Calculated properties

Formula & Symmetry & Method & Result \\
\hline
YRu2GeAs & I4mm & r²SCAN & cell volume (Z = 2) 175.2 Å³; volume per atom 17.52 Å³ \\
Na2O2·8H2O & C2/c, #15 & r²SCAN & cell volume 900.5 Å³; number of formula units Z 4; volume per atom 8.040 Å³ \\
B1 Rh2 & Pnnm, #58 & r²SCAN & cell volume (6 atoms) 71.58 Å³; volume per atom 11.93 Å³ \\
C15H10F2O & P-1 & r2SCAN+rVV10 & cell volume 539.8 Å³; number of formula units Z 2; volume per atom 9.640 Å³ \\
K3H5P4O14 & C2/c & r²SCAN & cell volume 1308 Å³; number of formula units Z 4 \\
In1 O3 Sc1 & R32, #155 & GGA-PBEsol & cell volume (hexagonal axes, 30 atoms) 366.3 Å³ \\
I1 Li1 O6 Sr2 & Fm-3m, #225 & r²SCAN & cell volume 493.2 Å³; number of atoms in the cell 40 \\
SrCa2NP & P4/mmm & HSE & cell volume 112.2 Å³; number of atoms in the cell 5; volume per atom 22.44 Å³ \\